First-principles data

Compound & Space group & System & Theory & Remark & Number of unpaired electrons in the +3 charge state & Number of unpaired electrons in the +2 charge state & Number of unpaired electrons in the +1 charge state & Number of unpaired electrons in the -1 charge state & Number of unpaired electrons in the -2 charge state \\
\hline
bismuth magnesium oxide Bi2Mg4O9 & P-3c1 & magnesium vacancy defect (Vac_Mg), crystallographic site 4d, x/a = 1/3, y/b = 2/3, z/c = 0.31 & r2SCAN with HSE06 band edges & further charges may be stable & 1 & 0.00 & 1 & 1 & 0.00 \\